DFT results

Q: What does r2SCAN+rVV10 give for FeCl3 in C2/c, #15?
A: The calculated band gap is 1.69 eV.

Q: What does HSE06 give for K2PdSb2 in Cmcm, #63?
A: The calculated band gap is 1.20 eV.